Calculated properties

Task: estimate the HSEsol result for CsLaCdTe3 [Cmcm].
Answer: conventional cell volume 940.8 Å³, number of atoms in the cell 24 and volume per atom 39.20 Å³

Q: What does r²SCAN give for LiNiZnAl [F-43m]?
A: The unit cell volume (16 atoms) is 197.1 Å³.

Task: estimate the OFR2 result for Pt2SnSiS2 [P21].
Answer: volume of the unit cell 212.9 Å³ and number of formula units Z 2

Q: What does r2SCAN+U give for SrCoGe2O6 [R3]?
A: The volume of the unit cell (hexagonal axes) is 387.6 Å³, the number of formula units Z is 3 and the volume per atom is 12.92 Å³.

Q: What does GFN1-xTB (tight binding) give for silicon carbide (SiC) [R-3m]?
A: The unit cell volume (hexagonal axes) is 139.9 Å³ and the number of atoms in the cell is 12.

Task: estimate the PBE result for PbZn2S2Se [P3m1].
Answer: unit cell volume 302.3 Å³ and number of formula units Z 2

Q: What does PBE give for ordered MgS0.5Te0.5 [Cm]?
A: The conventional cell volume (16 atoms) is 451.3 Å³ and the volume per atom is 28.20 Å³.

Task: estimate the MACE-MPA-0 (machine-learned potential) result for ZrGaAl2 [P4/mmm].
Answer: volume of the conventional unit cell (Z = 1) 67.92 Å³

Task: estimate the r2SCAN+rVV10 result for C3H9B3Cl9N3Si3 [R3c].
Answer: cell volume V (hexagonal axes) 2918 Å³, number of atoms in the cell 180 and volume per atom 16.21 Å³

Task: estimate the PBE+D3(BJ) result for copper(I) bromide (CuBr) [I4_1/amd].
Answer: volume of the conventional unit cell (16 atoms) 381.0 Å³

Task: estimate the PET-MAD-S 1.6 (machine-learned potential) result for K2ZrPoO6 [Fm-3m].
Answer: unit-cell volume (40 atoms) 562.6 Å³

Task: estimate the GFN1-xTB (tight binding) result for SiGe [C2/c].
Answer: conventional cell volume 369.6 Å³ and number of formula units Z 8

Task: estimate the r²SCAN result for Ti2TaVC4 [I-4m2].
Answer: unit cell volume (Z = 2) 161.8 Å³

Q: What does r2SCAN+U give for MnFeVSb2(PO4)6 [P1]?
A: The unit cell volume is 444.5 Å³, the number of atoms in the cell is 35 and the volume per atom is 12.70 Å³.

Q: What does r²SCAN give for full-Heusler Ni2NbGa?
A: The conventional cell volume is 209.0 Å³, the number of atoms in the cell is 16 and the volume per atom is 13.06 Å³.

Task: estimate the MS2 result for Li2SiO3 [Cmc21].
Answer: volume of the unit cell 233.0 Å³ and number of atoms in the cell 24

Q: What does r2SCAN+rVV10 give for titanium(III) sulfide (Ti2S3) [P6_3/mmc]?
A: The conventional cell volume is 178.4 Å³, the number of formula units Z is 2 and the volume per atom is 17.84 Å³.

Task: estimate the PBEsol result for AuAlO2 [I-42d].
Answer: unit cell volume (16 atoms) 203.9 Å³ and volume per atom 12.74 Å³

Q: What does MACE-MPA-0 (machine-learned potential) give for W3Mn3Pt2 [P-6m2]?
A: The unit cell volume (Z = 1) is 118.2 Å³.

Task: estimate the r²SCAN result for Tl3TaS4 [I-43m].
Answer: unit cell volume 464.9 Å³ and number of atoms in the cell 16

Task: estimate the r2SCAN+rVV10 result for Cu2Hg2SnSe5 [P21].
Answer: cell volume (Z = 4) 1008 Å³

Task: estimate the PBEsol result for Y2MnAsO8 [I-4m2].
Answer: volume of the unit cell 310.9 Å³ and number of formula units Z 2

Task: estimate the MACE-MPA-0 (machine-learned potential) result for Ti2NbMoFe2 [C2/m].
Answer: volume of the conventional unit cell (12 atoms) 182.5 Å³

Task: estimate the PBEsol result for CuPbF6 [P-3] (remark: doubtful).
Answer: volume of the conventional unit cell (Z = 3) 350.2 Å³ and volume per atom 14.59 Å³